Calculated properties

Hg4SeS3 (space group #6); r2SCAN+D4; unit cell volume 205.5 Å³; number of formula units Z 1; volume per atom 25.69 Å³
dicopper tin trisulfide (space group #44); LDA; unit cell volume (12 atoms) 228.1 Å³